MoWGe₄ (space group Cmmm) by r2SCAN -> conventional cell volume 180.6 Å³, number of formula units Z 2, volume per atom 15.05 Å³
Ca₄N₂BrI (space group R3̄m) by PBEsol -> conventional cell volume (hexagonal axes) 501.8 Å³, number of atoms in the cell 24, volume per atom 20.91 Å³